Computed values

crystal, symmetry, case, functional, remark, result, expt.
monoclinic Br2ClGd, C2/m, -, r²SCAN+rVV10 shifted to the HSE06 gap, -, refractive index at long wavelengths 1.78; electronic permittivity 3.17; refractive index at 589 nm 1.81; birefringence at long wavelengths 0.049; birefringence at 589 nm 0.054; Abbe number 36, -
tetragonal Cu2HgPbS4, I-42m, in the unit cell of Cu2HgGeS4, PET-OMat-S (machine-learned potential), -, lowest optical phonon at the zone centre (negative if imaginary) 30.12 cm⁻¹, -
NaMg4As3, R-3m, -, DFT (r2SCAN), -, distance to the next valence band 0.00 eV, -
MoO3-II, P21/m, -, r²SCAN+rVV10, -, highest phonon frequency 1061 cm-1; highest longitudinal phonon frequency at gamma 1061 cm-1; mean phonon frequency 414 cm-1; Debye temperature of the mean phonon frequency 794 K; zero point energy 77.0 meV/atom, "MoO3 (Pnma): Debye temperature = 340 K (calorimetric, specific heat)"
tetragonal BaCuFTe, P4/nmm, free holes, r²SCAN with spin–orbit coupling, "The undoped crystal's own electrons and holes change the coefficient by 10 μV/K or more up to 10¹⁸ per cm³ at 900 K, and the second set's often at heavier doping and lower temperature too. Those values hang on the gap, and on giving electrons and holes the same relaxation time. r2SCAN usually makes a gap too narrow. HSE06 gives these bands a gap of 1.72 eV", Seebeck coefficient at 900 K (doping 1e+18 per cm³) 609 μV/K; Seebeck coefficient at 900 K (doping 1e+19 per cm³) 439 μV/K; Seebeck coefficient at 900 K (doping 1e+20 per cm³) 249 μV/K; Seebeck coefficient at 900 K (doping 1e+21 per cm³) 105 μV/K, -
monoclinic Cl8Li2NpSr, P2/m, -, r²SCAN+rVV10 shifted to the HSE06 gap, -, onset of direct absorption at 1 per μm 4.04 eV; calculated onset above band gap 0.63 eV; direct absorption at 589 nm 0.00 per μm; efficiency of an ideal solar cell 0.5 μm thick by direct absorption 0.3 %, -
orthorhombic HfS5Sr2Zn, Cmc21, -, DFT (r2SCAN), -, calculated least direct gap 1.45 eV; calculated band gap with spin-orbit coupling 1.37 eV, -
triclinic CoLu2O14S2Te2, P-1, 300 K, r²SCAN+U, -, frequency below which heat is carried (50%) 38 cm-1; frequency below which heat is carried (90%) 114 cm-1, -
chalcopyrite Ga0.5Al0.5As, I-42d, -, r²SCAN with spin–orbit coupling, -, undoped carriers of each sign (900 K) 2.7e+15 per cm³, -
CsAgTiF6, P312, -, DFT (r2SCAN), -, energy above hull 30 meV/atom; cohesive energy 4.55 eV/atom; density 3.60 g/cm³, -
tetragonal Co3La2NiP4, P-4m2, -, DFT (r2SCAN), -, states at the Fermi level 0.40 per eV per atom, -
tetragonal InLi2, I4/mmm, in the unit cell of Mg2In, DFT (r2SCAN), -, resistivity from phonons at 300 K (in the basal plane) 12.08 μΩ cm; resistivity from phonons at 300 K (along c) 27.25 μΩ cm; electron-phonon coupling constant λ 0.577; electrons' mean free path at 300 K 9.136 nm, -